Computed values

HSE06 run on HfZnIn2 (space group C2/m) finished: unit cell volume (Z = 2) = 159.5 Å³, volume per atom = 19.93 Å³